With r2SCAN meta-GGA, we obtain for Ru3B4 (Immm, No. 71) a conventional cell volume of 128.8 Å³ and a number of formula units Z of 2.
Calculations on BST 50/50 (BaSrTi2O6) (R3m, No. 160) with PBEsol+SOC yield a cell volume V (hexagonal axes, 30 atoms) of 367.4 Å³ and a volume per atom of 12.25 Å³.
With r2SCAN meta-GGA, we obtain for AgMgF3 (R-3c, No. 167) a unit cell volume (hexagonal axes) of 357.3 Å³ and a number of formula units Z of 6.
Calculations on FeCu3Ni3 (I4mm) with DFT (PBEsol) yield a conventional cell volume (Z = 2) of 152.2 Å³.
Calculations on ZrMg2Ga (I4/mmm, No. 139) with HSE06 hybrid DFT yield a conventional cell volume (Z = 2) of 164.7 Å³.
Calculations on TiPt5Si (Cmcm, No. 63) with r2SCAN meta-GGA yield a unit-cell volume of 420.6 Å³ and a number of formula units Z of 4.
Calculations on LaPd2As2 (I4/mmm) with PET-OMAD-S (machine-learned potential) yield a volume of the unit cell (Z = 2) of 190.8 Å³.
With SOGGA, we obtain for BaRh3Ga2 (P6/mmm, No. 191) a unit cell volume of 106.2 Å³ and a number of atoms in the cell of 6.